Simulation summary

Calculations on intermetallic Ba3MgAg2 (space group P4/mmm) with HISS yield a cell volume of 227.8 Å³ and a number of atoms in the cell of 6.
Calculations on CuInGe2O6 (space group R3) with PBEsol yield a unit-cell volume (hexagonal axes, Z = 3) of 305.7 Å³ and a volume per atom of 10.19 Å³.